Computed values

Formula	Symmetry	System	Method	Remark	Result
C16H36Ag2N4O5	C2, monoclinic	-	r2SCAN+rVV10	-	N 2p PDOS per atom integrated over occupied states 4.1; normalized first moment of the occupied N 2p projected density of states about the VBM -5.56 eV; H 1s PDOS per atom integrated over occupied states 0.6; normalized first moment of the occupied H 1s projected density of states about the VBM -5.80 eV
Cs2U3H4P6O20	C2/m, monoclinic	-	r2SCAN+U	-	minimum hydrogen–phosphorus bond distance d_min 1.40 angstrom; minimum phosphorus–oxygen bond distance d_min 1.51 angstrom; minimum uranium–oxygen bond distance d_min 2.24 angstrom; minimum cesium–oxygen bond distance d_min 3.19 angstrom
CaB3F12	P63/m, hexagonal	-	r2SCAN meta-GGA	may be too low, without LO-TO splitting	highest lattice vibrational frequency 1025 1/cm
HfSi	Cmcm	-	r2SCAN meta-GGA	-	magnetic moment 0.00 μB per atom
Pt on c-BN(001)	-	-	r2SCAN with HSE06 band edges	this method failed its lab check	n-type Schottky barrier height 3.32 eV; p-type Schottky barrier height 2.46 eV
NiSb2 (010) on top of Sr3Sn2O7 (001)	-	-	r2SCAN+rVV10	-	shortest interatomic distance across the interface 2.02 angstrom; interfacial dipole 0.77 eV
MgCu2SiSe2S2	C2, monoclinic	-	DD-r2SCANH with spin-orbit coupling	-	difference between the lowest direct and fundamental band gaps (E_dir − Eg) in DD-r2SCANH 0.00 eV
Ir2MnHf3	Cmmm, orthorhombic	-	r2SCAN meta-GGA	-	DOS at the Fermi level (SOC included) 0.28 per eV per atom; binding energy per atom relative to free atoms (SOC included) 6.42 eV atom⁻¹
tetragonal PbTiO3	P4mm	electrons	r2SCAN + SOC	-	maximum power factor per unit relaxation time (PF/τ) at 300 K 13 ×10¹⁰ W/(m K² s); maximum power factor per unit relaxation time (PF/τ) at 600 K 23 ×10¹⁰ W/(m K² s); maximum power factor per unit relaxation time (PF/τ) at 900 K 33 ×10¹⁰ W/(m K² s)
skutterudite iridium triarsenide	-	-	HSE06 hybrid DFT	-	E_f -0.58 eV atom⁻¹
Ag2SrSiS4	I222, orthorhombic	-	r2SCAN meta-GGA	-	cell volume per atom 22.0 Å3/atom
PdNi8(301) slab	I4/mmm, tetragonal	terminated by PdNi8 over PdNi8	r2SCAN meta-GGA	-	half the trace of the surface stress tensor (tensile positive) 2.0 N/m